Calculated properties

Na2AgAuTe2 (space group P-6m2); DFT (LDA); volume of the conventional unit cell (Z = 1) 147.2 Å³; volume per atom 24.53 Å³
Pb2TiNbO6 (space group P4/mmm); SCAN; unit cell volume 127.7 Å³; number of formula units Z 1; volume per atom 12.77 Å³
geikielite (MgTiO3) (space group R-3); DFT (r2SCAN); cell volume V (hexagonal axes, Z = 6) 306.9 Å³
WV4 (space group I4/m); DFT-PBEsol; unit cell volume (10 atoms) 135.7 Å³; volume per atom 13.57 Å³
Mg3ScAg4 (space group P4/mmm); hybrid DFT (HSE06); cell volume V 151.6 Å³; number of atoms in the cell 8
Ta-Mo-Co compound Ta₂MoCo₉ (space group P4/mmm); DFT (r2SCAN); conventional cell volume 139.8 Å³; number of formula units Z 1; volume per atom 11.65 Å³
K3Zn7InSn6Sb10 (space group R3c); hybrid DFT (HSE06); unit cell volume (hexagonal axes, Z = 6) 4986 Å³; volume per atom 30.78 Å³
BaMnP₂O₈ (space group C2/m); r2SCAN+U; unit-cell volume (24 atoms) 313.7 Å³; volume per atom 13.07 Å³
TiO₄Se (space group P2₁/c); hybrid DFT (HSE06); unit cell volume 314.2 Å³; number of formula units Z 4; volume per atom 13.09 Å³
molybdenum trioxide (MoO₃) (space group Cmcm); rev-vdW-DF2; volume of the unit cell 203.6 Å³; number of formula units Z 4
TiMo2Se6 (space group P3m1); r2SCAN+D3(BJ); unit cell volume (9 atoms) 187.7 Å³; volume per atom 20.86 Å³
yttrium copper tin selenide Y₃CuSnSe₇ (space group P6₃); r2SCAN+rVV10; conventional cell volume (Z = 2) 576.2 Å³